First-principles data

* GdRe4Si2 (gadolinium rhenium silicide) (Pnnm): r²SCAN E above hull 0.0 meV/atom, cohesive energy (E_coh) 6.72 eV per atom, density of states at the Fermi level 0.37 per eV per atom, γ_band 6.02 mJ/(mol K²), density 14.15 g/cm³, formation energy per atom including spin-orbit coupling -0.478 eV per atom
* Ti2W3C5 (titanium tungsten carbide) (Amm2): PBEsol+DMFT γ 18.99 mJ/(mol K²)